Simulation summary

formula; space group; case; method; phonon-limited resistivity at 77 K from the Ziman formula (r2SCAN, including any spin-orbit correction) [μΩ-cm]
Lu1 Te3; Cmcm, No. 63; spin-orbit: if heavy; the Boltzmann equation for a metal (r2SCAN, scaled by Ziman's formula, with PBEsol's spin-orbit correction); 5.91